Computed values

| Formula | Space group | Theory | N(EF) [per eV per atom] |
|---|---|---|---|
| tetragonal CaInAs | P4/nmm | r2SCAN+rVV10 | 0.28 |